Calculated properties

Compound & Space group & Case & Functional & Remark & Result \\
\hline
wurtzite GaSb & P63mc & Sb on Ga's site, in the growth that favours it most & r²SCAN+rVV10 with HSE06 band edges & further charges may be stable & defect formation energy of the +2 charge state for EF at the valence band edge 1.21 eV; defect formation energy of the +1 charge state for EF at the valence band edge 1.31 eV; defect formation energy of the 0 charge state for EF at the valence band edge 1.65 eV \\
wurtzite zinc monoxide & - & Cl dopant on an O site, under the most favorable growth conditions for the defect & r²SCAN with HSE06 band edges & further charges may be stable & defect formation energy of the +1 charge state for EF at the valence band edge -1.61 eV \\
NdCuS2 & P21/c & P on S's site, site 4e at 0.41 0.12 0.72, in the growth that favours it most & r²SCAN with HSE06 band edges & - & defect formation energy of the -1 charge state for EF at the valence band edge 2.09 eV \\
Ca2Ge3O8 & C2/m & O vacancy, site 8j at 0.1 0.22 0.89, in the growth that favours it most & r²SCAN with HSE06 band edges & further charges may be stable & defect formation energy of the +2 charge state for EF at the valence band edge -3.81 eV; defect formation energy of the +1 charge state for EF at the valence band edge -0.78 eV; defect formation energy of the 0 charge state for EF at the valence band edge 1.91 eV \\
luzonite-type In0.25Ga0.75As & - & As vacancy, under the most favorable growth conditions for the defect & r²SCAN+rVV10 with HSE06 band edges & - & defect formation energy of the -3 charge state for EF at the valence band edge 5.18 eV \\
AgCuHgSiSe4 & I-4 & Ag vacancy, in the growth that favours it most & r²SCAN with HSE06 band edges & - & defect formation energy of the 0 charge state for EF at the valence band edge 0.81 eV; defect formation energy of the -1 charge state for EF at the valence band edge 0.85 eV \\
BiGaTeO6 & P312 & Te vacancy, under the most favorable growth conditions for the defect & r²SCAN with HSE06 band edges & - & defect formation energy of the +3 charge state for EF at the valence band edge 6.60 eV; defect formation energy of the +1 charge state for EF at the valence band edge 7.90 eV; defect formation energy of the -1 charge state for EF at the valence band edge 9.91 eV; defect formation energy of the -2 charge state for EF at the valence band edge 11.01 eV; defect formation energy of the -3 charge state for EF at the valence band edge 12.41 eV; defect formation energy of the -4 charge state for EF at the valence band edge 13.97 eV \\
Bi7Ta3O18 & P1 & O self-interstitial, under the most favorable growth conditions for the defect & r²SCAN with HSE06 band edges & further charges may be stable & defect formation energy of the 0 charge state for EF at the valence band edge 2.30 eV \\